* RbMn3FeO8 in Cm: r2SCAN+U energy above hull 0.0 meV/atom, density 5.04 g/cm³
* Fr<sub>3</sub>NbF<sub>8</sub> in I-42m: r²SCAN energy above hull 0.0 meV/atom, density 6.21 g/cm³, formation energy with spin-orbit coupling -3.239 eV/atom
* CaCO<sub>3</sub> in P-1: r²SCAN energy above hull 7 meV/atom, cohesive energy 6.07 eV/atom, density 2.77 g/cm³; vs observed: CaCO3 (R-3c): cohesive energy = 5.916 eV per atom; CaCO3 (calcite, R-3c): density = 2.72 g/cm³
* BaV(PO<sub>4</sub>)<sub>2</sub> in C2/m: r2SCAN+U energy above hull 0.0 meV/atom, density 3.86 g/cm³
* Ra(H<sub>2</sub>PO<sub>2</sub>)<sub>2</sub> in Ccce: r2SCAN+rVV10 energy above hull 59 meV/atom, cohesive energy 4.30 eV/atom, density 3.94 g/cm³, formation energy with spin-orbit coupling -1.616 eV/atom
* Ra3Y2O5Cl2 in I4/mmm: r²SCAN energy above hull 0.0 meV/atom, cohesive energy 5.71 eV/atom, density 6.57 g/cm³, formation energy with spin-orbit coupling -3.255 eV/atom
* Rb<sub>3</sub>CeY<sub>2</sub>S<sub>6</sub> in C2/m: r2SCAN+rVV10 energy above hull 4 meV/atom, cohesive energy 4.99 eV/atom, density 3.81 g/cm³
* Ba<sub>2</sub>Sr<sub>2</sub>Y<sub>2</sub>Cu<sub>6</sub>O<sub>13</sub> in Fmm2: r²SCAN energy above hull 27 meV/atom, cohesive energy 5.14 eV/atom, density 5.93 g/cm³
* CuVO<sub>4</sub> in Imma: r2SCAN+rVV10 energy above hull 83 meV/atom, cohesive energy 5.09 eV/atom, density 4.67 g/cm³
* C<sub>16</sub>H<sub>22</sub>Br<sub>6</sub>F<sub>2</sub>N<sub>2</sub>Sn in P-1: r2SCAN+rVV10 energy above hull 133 meV/atom, cohesive energy 4.36 eV/atom, density 2.45 g/cm³, formation energy with spin-orbit coupling -0.313 eV/atom